First-principles data

* hexagonal Hg<sub>2</sub>Tl<sub>6</sub>Sb (P-62m): DFT-r2SCAN cell volume (Z = 1) 276.0 Å³
* monoclinic BaYbMg<sub>3</sub>F<sub>10</sub> (P2<sub>1</sub>/c): DFT-r2SCAN unit-cell volume (60 atoms) 747.0 Å³
* V3Mo2 (Fmmm): HSEsol unit cell volume (Z = 4) 271.0 Å³
* monoclinic Y<sub>2</sub>Ge<sub>2</sub>O<sub>7</sub> (yttrium digermanate) (C2/m): DFT-r2SCAN unit cell volume 310.2 Å³, number of atoms in the cell 22, volume per atom 14.10 Å³
* orthorhombic Ga<sub>7</sub>BIn<sub>4</sub>P<sub>8</sub>As<sub>4</sub> (Fmm2): DFT-PBEsol unit cell volume 2087 Å³, number of formula units Z 4
* Sr2Mg2CuP3 (P63/mmc): r2SCAN+rVV10 cell volume 351.5 Å³, number of atoms in the cell 16
* orthorhombic HfTe<sub>3</sub>Se (Ama2): DFT-r2SCAN volume of the unit cell 610.9 Å³, number of atoms in the cell 20, volume per atom 30.55 Å³
* Sr2ZnSbAs (Cmc21): DFT-r2SCAN unit-cell volume 603.7 Å³, number of atoms in the cell 20
* trigonal Li<sub>7</sub>Pd<sub>2</sub> (P-3m1): DFT-r2SCAN conventional cell volume 134.0 Å³, number of formula units Z 1
* ScB4P5 (I-4): DFT-PBEsol unit cell volume 271.1 Å³, number of atoms in the cell 20
* monoclinic SrAg<sub>2</sub>GeSe<sub>2</sub>S<sub>2</sub> (C2): DFT-r2SCAN unit cell volume 386.7 Å³, number of atoms in the cell 16
* hexagonal Y<sub>2</sub>CS (P6<sub>3</sub>/mmc): DFT-r2SCAN cell volume V 153.8 Å³, number of atoms in the cell 8
* orthorhombic Hf<sub>2</sub>SiGeO<sub>8</sub> (C222): DFT (LDA) volume of the conventional unit cell (24 atoms) 276.7 Å³
* Ga3BNP3 (Amm2): DFT-PBEsol unit-cell volume (16 atoms) 248.2 Å³
* CuGaSnSe4 (I-4): DFT-HSE06 unit cell volume (14 atoms) 356.4 Å³
* orthorhombic Sn<sub>4</sub>SSe<sub>2</sub>Te (Pmmm): PET-OMat-S (machine-learned potential) unit-cell volume (8 atoms) 226.4 Å³, volume per atom 28.30 Å³